Computed values

According to r2SCAN, rhombohedral YFe3 in R-3m, No. 166 has a r2SCAN saturation magnetization μ_0M_s of 1.20 T.